Computed values

orthorhombic Cd₃Lu (space group Cmcm, #63) was studied in r2SCAN, where its plasma frequency equals 4.91 eV, its rms Fermi velocity ⟨v_F²⟩^(1/2) equals 7.44 ×10⁵ m/s, its ρ·λ equals 16.2 ×10⁻¹⁶ Ω m², its lowest plasma frequency ωp equals 3.78 eV, its ωp,max equals 5.84 eV and its ρ0λ along the best axis equals 11.2 ×10⁻¹⁶ Ω m².
Within r2SCAN, hexagonal Ca₃Mg₃Zn₂ (space group P-62m, #189) is found to have a plasma frequency of 4.75 eV, an rms Fermi velocity ⟨v_F²⟩^(1/2) of 5.64 ×10⁵ m/s, a ρ·λ of 13.7 ×10⁻¹⁶ Ω m², a lowest plasma frequency ωp of 4.56 eV, an ωp,max of 5.11 eV and a ρ0λ along the best axis of 13.3 ×10⁻¹⁶ Ω m².
orthorhombic As₂CaPd (space group Cmcm, #63) was studied in r2SCAN, where its plasma frequency equals 2.77 eV, its rms Fermi velocity ⟨v_F²⟩^(1/2) equals 5.93 ×10⁵ m/s, its ρ·λ equals 40.1 ×10⁻¹⁶ Ω m², its lowest plasma frequency ωp equals 2.54 eV, its ωp,max equals 2.99 eV and its ρ0λ along the best axis equals 36.7 ×10⁻¹⁶ Ω m².
Within r2SCAN, cubic Cr₄GaMnS₈ (space group F-43m, #216) is found to have a plasma frequency of 2.14 eV, an rms Fermi velocity ⟨v_F²⟩^(1/2) of 3.06 ×10⁵ m/s, a ρ·λ of 34.4 ×10⁻¹⁶ Ω m² and a degree of transport spin polarisation of 38 %.
SrIrZnSn2 (space group P4/nmm) was studied in r2SCAN, where its plasma frequency equals 4.69 eV, its rms Fermi velocity ⟨v_F²⟩^(1/2) equals 6.86 ×10⁵ m/s, its ρ·λ equals 15.8 ×10⁻¹⁶ Ω m², its lowest plasma frequency ωp equals 3.94 eV, its ωp,max equals 5.02 eV and its ρ0λ along the best axis equals 13.9 ×10⁻¹⁶ Ω m².
Within r2SCAN, orthorhombic B₂Hf₂Mo (space group Immm, #71) is found to have a plasma frequency of 5.06 eV, an rms Fermi velocity ⟨v_F²⟩^(1/2) of 5.78 ×10⁵ m/s, a ρ·λ of 11.8 ×10⁻¹⁶ Ω m², a lowest plasma frequency ωp of 4.82 eV, an ωp,max of 5.22 eV and a ρ0λ along the best axis of 10.2 ×10⁻¹⁶ Ω m².
tetragonal B₂CoMnSc (space group I-4m2, #119) was studied in r2SCAN, where its plasma frequency equals 3.35 eV, its rms Fermi velocity ⟨v_F²⟩^(1/2) equals 3.33 ×10⁵ m/s, its ρ·λ equals 15.7 ×10⁻¹⁶ Ω m², its lowest plasma frequency ωp equals 2.46 eV, its ωp,max equals 3.72 eV and its ρ0λ along the best axis equals 13.1 ×10⁻¹⁶ Ω m².
Within r2SCAN, HfVRh4Zn2 (space group P4/mmm) is found to have a plasma frequency of 2.51 eV, an rms Fermi velocity ⟨v_F²⟩^(1/2) of 2.95 ×10⁵ m/s, a ρ·λ of 26.2 ×10⁻¹⁶ Ω m², a lowest plasma frequency ωp of 2.38 eV, an ωp,max of 2.76 eV and a ρ0λ along the best axis of 23.0 ×10⁻¹⁶ Ω m².
orthorhombic Al₄La₃Zn₄ (space group Immm, #71) was studied in r2SCAN, where its plasma frequency equals 3.35 eV, its rms Fermi velocity ⟨v_F²⟩^(1/2) equals 4.11 ×10⁵ m/s, its ρ·λ equals 19.5 ×10⁻¹⁶ Ω m², its lowest plasma frequency ωp equals 2.43 eV, its ωp,max equals 3.93 eV and its ρ0λ along the best axis equals 13.3 ×10⁻¹⁶ Ω m².
Within r2SCAN, hexagonal IrLa₃Ni₂Zn₃ (space group P-62m, #189) is found to have a plasma frequency of 3.35 eV, an rms Fermi velocity ⟨v_F²⟩^(1/2) of 3.83 ×10⁵ m/s, a ρ·λ of 18.0 ×10⁻¹⁶ Ω m², a lowest plasma frequency ωp of 3.13 eV, an ωp,max of 3.74 eV and a ρ0λ along the best axis of 14.2 ×10⁻¹⁶ Ω m².
orthorhombic CCa₂Co₂Si (space group Immm, #71) was studied in r2SCAN, where its plasma frequency equals 3.61 eV, its rms Fermi velocity ⟨v_F²⟩^(1/2) equals 5.98 ×10⁵ m/s, its ρ·λ equals 24.6 ×10⁻¹⁶ Ω m², its lowest plasma frequency ωp equals 0.69 eV, its ωp,max equals 4.61 eV and its ρ0λ along the best axis equals 16.7 ×10⁻¹⁶ Ω m².
orthorhombic P₃YZr₂ (space group Immm, #71) was studied in r2SCAN, where its plasma frequency equals 5.24 eV, its rms Fermi velocity ⟨v_F²⟩^(1/2) equals 7.84 ×10⁵ m/s, its ρ·λ equals 14.4 ×10⁻¹⁶ Ω m², its lowest plasma frequency ωp equals 4.79 eV, its ωp,max equals 5.60 eV and its ρ0λ along the best axis equals 12.7 ×10⁻¹⁶ Ω m².
Within r2SCAN, monoclinic CaGa₄Mg₂ (space group C2/c, #15) is found to have a plasma frequency of 3.93 eV, an rms Fermi velocity ⟨v_F²⟩^(1/2) of 6.23 ×10⁵ m/s, a ρ·λ of 21.7 ×10⁻¹⁶ Ω m², a lowest plasma frequency ωp of 3.20 eV, an ωp,max of 4.65 eV and a ρ0λ along the best axis of 17.1 ×10⁻¹⁶ Ω m².
Within r²SCAN+rVV10, La3YSc3Se8 (space group R-3m) is found to have a plasma frequency of 3.39 eV, an rms Fermi velocity ⟨v_F²⟩^(1/2) of 5.02 ×10⁵ m/s, a ρ·λ of 23.2 ×10⁻¹⁶ Ω m², a lowest plasma frequency ωp of 3.04 eV, an ωp,max of 3.55 eV and a ρ0λ along the best axis of 21.2 ×10⁻¹⁶ Ω m².
Within r2SCAN, tetragonal Ge₄Ir₃La₂Mn (space group P-4m2, #115) is found to have a plasma frequency of 2.87 eV, an rms Fermi velocity ⟨v_F²⟩^(1/2) of 3.26 ×10⁵ m/s, a ρ·λ of 21.9 ×10⁻¹⁶ Ω m², a lowest plasma frequency ωp of 1.19 eV, an ωp,max of 3.42 eV and a ρ0λ along the best axis of 15.9 ×10⁻¹⁶ Ω m².
Within r²SCAN+rVV10, Ba3Al2Sb4 (space group C2/m) is found to have a plasma frequency of 0.47 eV, an rms Fermi velocity ⟨v_F²⟩^(1/2) of 2.78 ×10⁵ m/s, a ρ·λ of 642 ×10⁻¹⁶ Ω m², a lowest plasma frequency ωp of 0.29 eV, an ωp,max of 0.59 eV and a ρ0λ along the best axis of 482 ×10⁻¹⁶ Ω m².